We ran DFT-r2SCAN on Al₃ZnPa₂ (#194) (remark: the magnetic order is undecided) and found that its magnetic moment per atom is 0.20 Bohr magnetons per atom.